First-principles data

Ni8SiP2 [Immm, #71] by r2SCAN -> Bader partial charge averaged over Ni sites 0.03 e, Bader partial charge averaged over Si sites 0.53 e, Bader partial charge averaged over P sites -0.37 e
MnTi4Te8 [C2/m, #12] by r2SCAN+rVV10 -> Bader partial charge averaged over Mn sites 0.93 e, Bader partial charge averaged over Ti sites 1.46 e, Bader partial charge averaged over Te sites -0.85 e
YZr5N4 [C2/m, #12] by r2SCAN -> Bader partial charge averaged over Y sites 1.77 e, Bader partial charge averaged over Zr sites 1.23 e, Bader partial charge averaged over N sites -1.98 e
ScHf5 [P-62m, #189] by r2SCAN -> Bader partial charge averaged over Sc sites 1.25 e, Bader partial charge averaged over Hf sites -0.24 e
SrZrTeO6 [P-31c, #163] by r2SCAN -> Bader partial charge averaged over Sr sites 1.71 e, Bader partial charge averaged over Zr sites 2.68 e, Bader partial charge averaged over Te sites 3.44 e, Bader partial charge averaged over O sites -1.30 e
Co5GaAl2B2 [P4/mbm, #127] by r2SCAN -> Bader partial charge averaged over Co sites -0.64 e, Bader partial charge averaged over Ga sites 0.19 e, Bader partial charge averaged over Al sites 2.09 e, Bader partial charge averaged over B sites -0.59 e
RbTlSn2Br6 [C2/c, #15] by r2SCAN+rVV10 -> Bader partial charge averaged over Rb sites 0.86 e, Bader partial charge averaged over Tl sites 0.70 e, Bader partial charge averaged over Sn sites 1.12 e, Bader partial charge averaged over Br sites -0.63 e
Rb3Ge2I7 [I4/mmm, #139] by r2SCAN+rVV10 -> Bader partial charge averaged over Rb sites 0.86 e, Bader partial charge averaged over Ge sites 0.74 e, Bader partial charge averaged over I sites -0.58 e
Fe(CO3)(SO4) [P-1, #2] by r2SCAN+U+rVV10 -> Bader partial charge averaged over Fe sites 2.03 e, Bader partial charge averaged over C sites 2.41 e, Bader partial charge averaged over S sites 4.13 e, Bader partial charge averaged over O sites -1.23 e
C14H6CoKN2O8 [I4_1/a, #88] by r2SCAN+rVV10 -> Bader partial charge averaged over K sites 0.89 e, Bader partial charge averaged over Co sites 1.47 e, Bader partial charge averaged over C sites 0.64 e, Bader partial charge averaged over O sites -1.20 e, Bader partial charge averaged over N sites -1.32 e, Bader partial charge averaged over H sites 0.15 e
FeCo3Ir [C2/m, #12] by r2SCAN -> Bader partial charge averaged over Fe sites 0.45 e, Bader partial charge averaged over Co sites 0.16 e, Bader partial charge averaged over Ir sites -0.95 e
YCu2Sn2 [P2_1/m, #11] by r2SCAN -> Bader partial charge averaged over Y sites 1.70 e, Bader partial charge averaged over Cu sites -0.52 e, Bader partial charge averaged over Sn sites -0.33 e